DFT results

1. HfNb2MoN4 in Cm: PET-MAD-S 1.6 (machine-learned potential) volume of the unit cell 170.7 Å³, number of atoms in the cell 16
2. Rb2PtGe2 in P-3m1: GGA-PBEsol volume of the unit cell 205.1 Å³, number of formula units Z 1, volume per atom 41.01 Å³